DFT results

We ran HSE on Si₂Te₃ [No. 15] and found that its cell volume V is 749.6 Å³ and its number of formula units Z is 4.

When Na₂CrO₄ [No. 63] is calculated with r²SCAN+rVV10, the cell volume V (28 atoms) is 371.0 Å³.

We ran PET-OMat-S (machine-learned potential) on CrMoN₂ [No. 25] and found that its cell volume V is 36.69 Å³, its number of atoms in the cell is 4 and its volume per atom is 9.173 Å³.

When CaPbSe₂ [No. 123] is calculated with r²SCAN+rVV10, the cell volume V is 110.4 Å³, the number of atoms in the cell is 4 and the volume per atom is 27.60 Å³.

When gamma-GeTe [No. 62] is calculated with r²SCAN+rVV10, the cell volume V (Z = 4) is 215.7 Å³.

We ran GGA-PBEsol on BaV4O6 [P4/mmm] and found that its cell volume V is 118.0 Å³, its number of atoms in the cell is 11 and its volume per atom is 10.73 Å³.

When Al6VCrMn8 [I4/mmm] is calculated with r²SCAN (remark: doubtful), the cell volume V (32 atoms) is 447.3 Å³.

When Ca₂La₃Ir₂ [No. 12] is calculated with GGA-PBEsol, the cell volume V (Z = 2) is 402.8 Å³.

We ran GGA-PBEsol on Sc₃Ge₂Cl [No. 164] and found that its cell volume V is 121.3 Å³, its number of formula units Z is 1 and its volume per atom is 20.22 Å³.

When Lu2TaN3O [Immm] is calculated with MACE-MPA-0 (machine-learned potential), the cell volume V (14 atoms) is 185.5 Å³.

We ran SevenNet-l3i5 (machine-learned potential) on alpha-cristobalite SiO₂ and found that its cell volume V is 184.9 Å³ and its number of atoms in the cell is 12.

When TiMgGa [No. 194] is calculated with GGA-PBEsol, the cell volume V (Z = 2) is 100.4 Å³ and the volume per atom is 16.73 Å³.

We ran r²SCAN on SrGeTeO₆ [No. 149] and found that its cell volume V (9 atoms) is 121.4 Å³.

When Ag8S3O [F-43m] is calculated with SevenNet-l3i5 (machine-learned potential), the cell volume V is 1198 Å³ and the number of atoms in the cell is 48.

We ran r²SCAN+rVV10 on InTe3 [P-3m1] and found that its cell volume V (Z = 2) is 282.9 Å³ and its volume per atom is 35.36 Å³.

When TiC [P63/mmc] is calculated with WC, the cell volume V is 47.38 Å³, the number of atoms in the cell is 4 and the volume per atom is 11.84 Å³.

We ran GGA-PBE on Cs₂BeSiS₄ [No. 5] and found that its cell volume V (Z = 2) is 481.8 Å³.

When niccolite (NiAs) is calculated with r²SCAN, the cell volume V is 56.36 Å³, the number of atoms in the cell is 4 and the volume per atom is 14.09 Å³.

We ran CHGNet 0.3.0 (machine-learned potential) on Ca₂CoZnO₂S₂ [No. 156] and found that its cell volume V is 138.2 Å³ and its number of atoms in the cell is 8.

When CaMnSi [No. 129] is calculated with MACE-MPA-0 (machine-learned potential), the cell volume V (Z = 2) is 119.7 Å³.

We ran DFT-LDA on MgCu2SiSTe3 [Cm] and found that its cell volume V is 382.5 Å³ and its number of atoms in the cell is 16.

When Mg2Pb [Fm-3m] is calculated with vdW-DF3-opt2, the cell volume V (12 atoms) is 323.8 Å³.

When Zr₂CO [No. 123] is calculated with GGA-PBEsol, the cell volume V is 48.78 Å³ and the number of formula units Z is 1.

We ran rVV10 on W6Se3S [Amm2] and found that its cell volume V is 366.3 Å³ and its number of formula units Z is 2.

When Y₂Rh₄AlGa₃ [No. 38] is calculated with r²SCAN, the cell volume V is 353.2 Å³, the number of formula units Z is 2 and the volume per atom is 17.66 Å³.

When GdCu₂ [No. 74] is calculated with GGA-PBEsol, the cell volume V (Z = 4) is 208.4 Å³.

We ran Stillinger-Weber (force field) on Cd₄S₂SeTe [No. 156] and found that its cell volume V is 220.9 Å³ and its number of formula units Z is 1.

We ran r²SCAN on Ni6Pt5Ga [Immm] and found that its cell volume V is 310.6 Å³ and its number of formula units Z is 2.

We ran r²SCAN on La4Cu2S3 [P-3m1] and found that its cell volume V (9 atoms) is 217.4 Å³ and its volume per atom is 24.16 Å³.

We ran SevenNet-l3i5 (machine-learned potential) on BaTiSe₃ [No. 38] and found that its cell volume V is 266.2 Å³ and its number of atoms in the cell is 10.

We ran GGA-PBEsol on Cd₂BeSeTe₂ [No. 119] and found that its cell volume V is 335.5 Å³ and its number of atoms in the cell is 12.

When TiIrCu [Cmcm] is calculated with GGA-PBEsol, the cell volume V is 164.8 Å³, the number of atoms in the cell is 12 and the volume per atom is 13.73 Å³.